CsCl-type MnNi by PBE → total spin moment per formula unit 4.38 μB
cubic Fe22ZnC6 (#225) by r2SCAN → total spin moment per formula unit 53.4 μB
CdNiO2 (Pmmm) by WC → total spin moment per formula unit 0.00 μB
orthorhombic NiCN2 (#63) by MS1 → total spin moment per formula unit 0.00 μB